DFT results

triclinic Sn4TiO10 in P-1 | r²SCAN | conventional cell volume: 352.5 Å³ | number of atoms in the cell: 30
cubic CoLi6Cl8 in Fm-3m | r²SCAN+U | conventional cell volume (Z = 4): 1071 Å³
orthorhombic GdBa2KTe4 in Fmm2 | r²SCAN+rVV10 | conventional cell volume: 1275 Å³ | number of atoms in the cell: 32
tetragonal WNb in P4/nmm | rSCAN | conventional cell volume: 67.14 Å³ | number of formula units Z: 2
CuMnBr4 in P2 | r²SCAN+U+rVV10 | conventional cell volume: 304.3 Å³ | number of atoms in the cell: 12
HfAuCu4 in F-43m | r²SCAN | conventional cell volume: 326.4 Å³ | number of formula units Z: 4
Zn3PBrI2 in Pm | MACE-MPA-0+D3(BJ) (machine-learned potential) | conventional cell volume: 196.8 Å³ | number of formula units Z: 1 | volume per atom: 28.12 Å³
tetragonal Ga2ScYN4 in P4/mmm | vdW-DF3-opt1 | conventional cell volume (8 atoms): 92.68 Å³
YAl2C2 in P-3m1 | r²SCAN | conventional cell volume: 136.4 Å³ | number of atoms in the cell: 10
wolframite TaInO4 in P2/c | CHGNet 0.3.0 (machine-learned potential) | conventional cell volume: 150.3 Å³ | number of formula units Z: 2 | volume per atom: 12.53 Å³
cubic BiTlCs2F6 in Fm-3m | r²SCAN | conventional cell volume (Z = 4): 938.4 Å³ | volume per atom: 23.46 Å³
orthorhombic InSi3N5 in Pna2_1 | r²SCAN | conventional cell volume (36 atoms): 420.5 Å³
monoclinic AgNa2Cl3 in C2/m | r²SCAN | conventional cell volume: 260.9 Å³ | number of atoms in the cell: 12 | volume per atom: 21.74 Å³
hcp Zr | PET-OMAD-S (machine-learned potential) | conventional cell volume: 44.92 Å³ | number of atoms in the cell: 2 | volume per atom: 22.46 Å³
trigonal Mn2CaSb2 in P-3m1 | PET-OMat-S (machine-learned potential) | conventional cell volume (Z = 1): 133.7 Å³
hexagonal BeLiSb in P6_3mc | GGA-PBEsol | conventional cell volume (6 atoms): 99.41 Å³ | volume per atom: 16.57 Å³